| Crystal | Space group | Method | Result |
|---|---|---|---|
| Li2AgIBr2 | Cmc21 | HSE06 hybrid DFT | computed direct band gap 4.26 eV; computed band gap including spin-orbit coupling 4.06 eV; computed SOC-corrected minimum direct gap 4.06 eV |
| EuSiF6 | #166 | HSE06 hybrid DFT | computed direct band gap 4.67 eV |
| Mg48Si34O85(OH)62 | Pm | BLYP | computed direct band gap 4.40 eV |
| CsNiRuBr6 | P312 | HSE06 hybrid DFT | computed direct band gap 1.96 eV |